KCeNiS<sub>3</sub> (Cmcm) by DFT (r2SCAN) => average QTAIM charge of K 0.84 e, average QTAIM charge of Ce 1.91 e, average QTAIM charge of Ni 0.54 e, average QTAIM charge of S -1.09 e
Pnma lanthanum borate (101)/P4/nmm Ba<sub>2</sub>OTe(001) heterostructure by r²SCAN+rVV10 with HSE06 band edges => valence band offset of LaBO<sub>3</sub> with respect to Ba<sub>2</sub>OTe -2.66 eV, conduction band offset of LaBO<sub>3</sub> with respect to Ba<sub>2</sub>OTe 1.66 eV
PrVO<sub>4</sub> (praseodymium vanadate) (I4<sub>1</sub>/amd) by DFT (r2SCAN) => in-plane electron effective mass m*<sub>ab</sub> 1.2 m_0, conduction-band effective mass along c 0.96 m_0
Ru<sub>2</sub>ZnAl<sub>3</sub> (P4/mmm) by hybrid DFT (HSE06) => calculated band gap 0.00 eV
Mn<sub>2</sub>VGe (Fm-3m) by DFT (r2SCAN) => Drude plasma frequency 2.78 eV, Fermi velocity v<sub>F</sub> (rms) 4.15 ×10⁵ m/s, resistivity–mean free path product (ρλ) 27.5 ×10⁻¹⁶ Ω m², current spin polarisation P 69 %
Hf3Ir5B2 (P4/mbm) by r²SCAN+SOC (remark: The undoped crystal's own electrons and holes change the coefficient by 10 μV/K or more up to 10²¹ per cm³ at 300 K, up to 10²¹ at 600 K and up to 10²¹ at 900 K, and the second set's often at heavier doping and lower temperature too. Those values, of which some even have their sign reversed, hang on the overlap, and on giving electrons and holes the same relaxation time. r2SCAN can close a real gap. HSE06 gives these bands no gap) => thermopower S (undoped, T = 300 K) 0 μV K⁻¹, thermopower S (undoped, T = 600 K) -2 μV K⁻¹, thermopower S (undoped, T = 900 K) -4 μV K⁻¹
Mg<sub>5</sub>Pt<sub>6</sub>Ga (Immm) by DFT (r2SCAN) => Drude plasma frequency 6.39 eV, Fermi velocity v<sub>F</sub> (rms) 11.2 ×10⁵ m/s, resistivity–mean free path product (ρλ) 13.9 ×10⁻¹⁶ Ω m², minimum plasma frequency 5.24 eV, plasma frequency along the direction where it is highest 7.95 eV, resistivity–mean free path product along the best axis 8.95 ×10⁻¹⁶ Ω m²
Hf4CdGaN2 (P-6m2) by DFT (LDA) => calculated band gap 0.00 eV
SrPd<sub>2</sub>F<sub>8</sub> (C2/m) by DFT (r2SCAN) => energy above hull (E<sub>hull</sub>) 89 meV/atom, cohesion energy 3.72 eV/atom, crystallographic density D<sub>x</sub> 4.53 g/cc
LaY3Sb2Se2 (Pm), -0.5% biaxial strain in the (100) plane by hybrid DFT (HSE06) => volume 27.7 Å³ per atom
Zn5CdGeO8 (Immm) by hybrid DFT (HSE06) => calculated minimum vertical band gap 2.350 eV, median of the optical transition energies 10.57 eV
La<sub>3</sub>PuS<sub>4</sub> (C2/m) by DFT (r2SCAN) => S 3p orbital occupancy per atom 4.4, S 3p-band center vs. E<sub>F</sub> (occupied states) -4.67 eV
BaDy<sub>2</sub>PdO<sub>5</sub> (P4/mbm), V<sub>Ba</sub> center by r²SCAN with HSE06 band edges (remark: further charges may be stable; 4f levels left out) => ε(-/2-) − E<sub>v</sub> 0.85 eV, E<sub>c</sub> − ε(-/2-) 3.04 eV
Si2N2O (Cmc21), B on Si's site next to P on Si's site by DFT (r2SCAN) => pairing energy ((B<sub>Si</sub>-P<sub>Si</sub>)<sup>•</sup> from B<sub>Si</sub><sup>×</sup> + P<sub>Si</sub><sup>•</sup>, energy released on pairing) 0.31 eV, pairing energy ((B<sub>Si</sub>-P<sub>Si</sub>)<sup>×</sup> from B<sub>Si</sub>′ + P<sub>Si</sub><sup>•</sup>, energy released on pairing) 1.08 eV, pairing energy ((B<sub>Si</sub>-P<sub>Si</sub>)′′ from B<sub>Si</sub>′ + P<sub>Si</sub>′, energy released on pairing) -0.11 eV
Y<sub>3</sub>MnO<sub>6</sub> (Cmc2<sub>1</sub>) by r²SCAN+U => upper bound on the polarization switching barrier 91.0 meV/atom
La<sub>2</sub>Pd<sub>2</sub>Ge (Immm) by DFT (r2SCAN) => volume 22.7 Å³ per atom